Calculated properties

r²SCAN run on Sc5Si2Bi (No. 140) finished: total magnetic moment = 2.10 μB per formula unit
r²SCAN run on sodium niobate (phase Q) finished: total magnetic moment = 0.00 μB per formula unit
r²SCAN run on Sc4P3 (R-3m) finished: total magnetic moment = 0.00 μB per formula unit
PBEsol+SOC run on L10 CoNi (P4/mmm) finished: total magnetic moment = 2.28 μB per formula unit
r2SCAN+rVV10 run on Heusler Ru2FeSi finished: total magnetic moment = 4.1 μB per formula unit
r²SCAN run on Mg3In2O6 (No. 26) finished: total magnetic moment = 0.00 μB per formula unit
GGA-PBE run on MoFeAs8 (P-31c) finished: total magnetic moment = 0.00 μB per formula unit
B3LYP run on Ca16HgSn15O48 (No. 146) (remark: the magnetic order is undecided) finished: total magnetic moment = 2.00 μB per formula unit
r²SCAN run on Nb5W2Re2Sn (No. 166) finished: total magnetic moment = 0.00 μB per formula unit
PBE+U run on Na4Fe3O6 (No. 12) finished: total magnetic moment = 0.00 μB per formula unit
r2SCAN+rVV10 run on Hg3Sn (No. 221) finished: total magnetic moment = 0.00 μB per formula unit
GGA-PBE run on CrFeNi2P2 (No. 189) (remark: another spin order may be lower) finished: total magnetic moment = 3.47 μB per formula unit
r2SCAN+rVV10 run on CuFe2Se4 (No. 50) finished: total magnetic moment = 0.00 μB per formula unit
r²SCAN run on Ti2Ga3 (P4/m) finished: total magnetic moment = 0.00 μB per formula unit
WC run on CoPtPd (P3m1) (remark: other calculations of this phase find no net moment) finished: total magnetic moment = 2.56 μB per formula unit
r²SCAN run on Ba3O2(O2) (No. 14) finished: total magnetic moment = 0.00 μB per formula unit
r²SCAN run on TbAl4 (Imma) (remark: 4f moments left out) finished: total magnetic moment = 0.00 μB per formula unit
r2SCANh run on Ba3GaN3 (P63/m) finished: total magnetic moment = 0.00 μB per formula unit
rev-vdW-DF2 run on Na2Sn2Se3 (C2/c) finished: total magnetic moment = 0.00 μB per formula unit
r2SCAN+D4 run on antimonyl iodide (No. 129) finished: total magnetic moment = 0.00 μB per formula unit
r²SCAN run on Gd6PdAl3 (Immm) finished: total magnetic moment = 48.32 μB per formula unit
BEEF-vdW run on CaFe5 (No. 191) (remark: another spin order may be lower) finished: total magnetic moment = 11.49 μB per formula unit
GGA-PBEsol run on A15 trichromium silicide finished: total magnetic moment = 0.00 μB per formula unit
r2SCAN+rVV10 run on Mg5Se3S2 (No. 166) finished: total magnetic moment = 0.00 μB per formula unit